First-principles data

When zirconium tantalum carbide (Zr4TaC4) in I4/m is calculated with PBEsol with the coupling to phonons, the Sommerfeld coefficient is 20.23 mJ/(mol K²).
We ran PBEsol with the coupling to phonons on calcium gallium silicide (Ca2GaSi3) in Imm2 and found that its Sommerfeld coefficient is 6.79 mJ/(mol K²).